Mg2CdZnSe4 (I-42m) was studied in PET-OMat-S (machine-learned potential), where its minimum optical phonon frequency ω_min at the Γ point (imaginary modes negative) equals 61.85 cm^-1.
Ba4N2HI (R-3m) (under uniaxial strain of +0.75% in the [0001] direction) was studied in r²SCAN, where its minimum optical phonon frequency ω_min at the Γ point (imaginary modes negative) equals 23.99 cm^-1, its orientationally averaged electronic relative permittivity ε_r,∞ equals 5.656 and its long-wavelength index of refraction (isotropic average) equals 2.378.
Within rVV10, ZnAsS3 (C2/m) ((001) biaxial strain, ε = +1.5%) is found to have a minimum optical phonon frequency ω_min at the Γ point (imaginary modes negative) of 29.26 cm^-1.
Within HSE06, SrIrGe2 (R-3m) ((0001) biaxial strain, ε = +1.5%) is found to have a minimum optical phonon frequency ω_min at the Γ point (imaginary modes negative) of 19.77 cm^-1.
IrPdCuGa (F-43m) (at a pressure of 5 GPa) was studied in optB88-vdW, where its minimum optical phonon frequency ω_min at the Γ point (imaginary modes negative) equals 145.6 cm^-1.
Within MACE-MPA-0 (machine-learned potential), Nb2Ru3Co (R-3m) is found to have a minimum optical phonon frequency ω_min at the Γ point (imaginary modes negative) of -68.91 cm^-1.
HfCu2 (P6/mmm) was studied in r²SCAN (remark: doubtful), where its minimum optical phonon frequency ω_min at the Γ point (imaginary modes negative) equals 118.2 cm^-1.
TiMoFe2As4 (Pm) was studied in PET-OMat-S (machine-learned potential), where its minimum optical phonon frequency ω_min at the Γ point (imaginary modes negative) equals 91.01 cm^-1.
Within PET-MAD-S 1.6 (machine-learned potential), CsGaPH (P3m1) is found to have a minimum optical phonon frequency ω_min at the Γ point (imaginary modes negative) of 71.69 cm^-1.
Within MACE-MPA-0 (machine-learned potential), NaCuHgSnS4 (I-4) (lattice fixed to that of AgCuHgSnS4) is found to have a minimum optical phonon frequency ω_min at the Γ point (imaginary modes negative) of 41.25 cm^-1.
Within PBEsol, Mo4N3 (I4/mmm) (lattice fixed to that of Nb4N3) is found to have a minimum optical phonon frequency ω_min at the Γ point (imaginary modes negative) of -287.4 cm^-1.
Within r²SCAN+D3(BJ), HfSn4S6Se4 (P3m1) ((0001) biaxial strain, ε = +0.75%) is found to have a minimum optical phonon frequency ω_min at the Γ point (imaginary modes negative) of 13.05 cm^-1.
Cu2B2S3Se (C2) ((001) biaxial strain, ε = +2%) was studied in r²SCAN, where its minimum optical phonon frequency ω_min at the Γ point (imaginary modes negative) equals 93.30 cm^-1, its orientationally averaged electronic relative permittivity ε_r,∞ equals 8.049 and its long-wavelength index of refraction (isotropic average) equals 2.837.
Within PBEsol, Hf4N (Pm-3m) is found to have a minimum optical phonon frequency ω_min at the Γ point (imaginary modes negative) of 119.8 cm^-1.
Within PBEsol, NiAs-type barium oxide ((11-20) biaxial strain, ε = -3%) is found to have a minimum optical phonon frequency ω_min at the Γ point (imaginary modes negative) of 87.35 cm^-1.
CsAcSe2 (P63/mmc) ((11-20) biaxial strain, ε = -0.8%) was studied in r²SCAN, where its minimum optical phonon frequency ω_min at the Γ point (imaginary modes negative) equals 26.32 cm^-1, its orientationally averaged electronic relative permittivity ε_r,∞ equals 4.491 and its long-wavelength index of refraction (isotropic average) equals 2.119.
HgB2C8N8 (P-3m1) ((0001) biaxial strain, ε = -3%) was studied in r²SCAN+D3(BJ), where its minimum optical phonon frequency ω_min at the Γ point (imaginary modes negative) equals -42.11 cm^-1.
Within r²SCAN, CaCu3B (P4mm) (on the lattice of CaPd3B) is found to have a minimum optical phonon frequency ω_min at the Γ point (imaginary modes negative) of 90.40 cm^-1.
Within PBEsol, Sn4O (Pm-3m) is found to have a minimum optical phonon frequency ω_min at the Γ point (imaginary modes negative) of -151.9 cm^-1.
Within r²SCAN, AgAuZnGeTe4 (I-4) is found to have a minimum optical phonon frequency ω_min at the Γ point (imaginary modes negative) of 20.02 cm^-1.
LaYSb2B2N2 (P4mm) was studied in PBEsol, where its minimum optical phonon frequency ω_min at the Γ point (imaginary modes negative) equals -163.3 cm^-1.
Within PBEsol, CoPtNi2Si5 (P3m1) is found to have a minimum optical phonon frequency ω_min at the Γ point (imaginary modes negative) of 72.52 cm^-1.
B11 TiAu (P4/nmm) (+2.4% axial strain along [001] at fixed cross-section) was studied in PET-OMat-S (machine-learned potential), where its minimum optical phonon frequency ω_min at the Γ point (imaginary modes negative) equals 87.27 cm^-1.
Within PET-OMat-S (machine-learned potential), Na5PS (P4/mmm) is found to have a minimum optical phonon frequency ω_min at the Γ point (imaginary modes negative) of 99.44 cm^-1.